Simulation summary

When TaNb3Ni16Al4 (space group P-43m) is calculated with HSE, the conventional cell volume (24 atoms) is 291.0 Å³.
When monoclinic TiNb5C6 (titanium niobium carbide) (space group C2/m, #12) is calculated with r²SCAN, the conventional cell volume (Z = 2) is 265.7 Å³ and the volume per atom is 11.07 Å³.
When tetragonal InB2As3 (space group I-4m2, #119) is calculated with r²SCAN, the conventional cell volume is 214.6 Å³ and the number of formula units Z is 2.
When ZnI3Br (space group Fddd) is calculated with GGA-PBE, the conventional cell volume (80 atoms) is 10140 Å³ and the volume per atom is 126.8 Å³.
We ran r²SCAN on rhombohedral CdLaON (space group R-3m, #166) and found that its conventional cell volume (hexagonal axes) is 391.0 Å³, its number of formula units Z is 6 and its volume per atom is 16.29 Å³.
When orthorhombic AlCa2NO2 (space group Cmc21, #36) is calculated with r2SCAN+D3(BJ), the conventional cell volume is 346.8 Å³ and the number of atoms in the cell is 24.
When orthorhombic Mg2STe (space group Fdd2, #43) is calculated with MS0, the conventional cell volume is 886.5 Å³ and the number of formula units Z is 8.
We ran r2SCAN+U on rhombohedral LuCoO2 (lutetium cobalt oxide) (space group R-3m, #166) and found that its conventional cell volume (hexagonal axes, Z = 3) is 176.5 Å³ and its volume per atom is 14.71 Å³.
When orthorhombic Cu2MnTe3 (copper manganese telluride) (space group Pmmn, #59) is calculated with r²SCAN, the conventional cell volume (Z = 2) is 306.7 Å³ and the volume per atom is 25.56 Å³.
When monoclinic La2PtCu2 intermetallic (space group C2/m, #12) is calculated with r²SCAN, the conventional cell volume (20 atoms) is 464.6 Å³.
We ran CHGNet 0.3.0 (machine-learned potential) on hexagonal LaHg2 intermetallic (space group P6/mmm, #191) and found that its conventional cell volume (Z = 1) is 81.92 Å³ and its volume per atom is 27.31 Å³.
We ran r2SCAN+rVV10 on monoclinic HfPtSe4 (hafnium platinum selenide) (space group C2/m, #12) and found that its conventional cell volume is 286.2 Å³, its number of atoms in the cell is 12 and its volume per atom is 23.85 Å³.
We ran GGA-PBEsol on Ni4AgSn2Sb (space group I4/mmm) and found that its conventional cell volume is 268.1 Å³ and its number of atoms in the cell is 16.
When orthorhombic Br3F (space group Cmc21, #36) is calculated with HSE06+D3, the conventional cell volume is 502.1 Å³, the number of formula units Z is 4 and the volume per atom is 31.38 Å³.
We ran HSE03 on CaHfIrAl (space group F-43m) and found that its conventional cell volume (16 atoms) is 285.1 Å³.
When Cd2Zn5Cl12 (space group Cm) is calculated with r2SCAN+rVV10, the conventional cell volume (Z = 2) is 938.2 Å³ and the volume per atom is 24.69 Å³.